DFT results

Calculations on Al4Cu7Zr4 (space group Pm) with r2SCAN yield a conventional cell volume (Z = 1) of 238.7 Å³. With rVV10, we obtain for Se4Sn3Te2 (space group P3m1) a conventional cell volume of 259.1 Å³ and a number of atoms in the cell of 9.